According to BEEF-vdW, tetragonal intermetallic Pt2Al3 (I4/mmm) has a unit-cell volume of 151.7 Å³ and a number of atoms in the cell of 10.
According to r2SCAN, Sr7Ca5Cd4 (P4mm) has a unit-cell volume of 648.6 Å³ and a number of atoms in the cell of 16.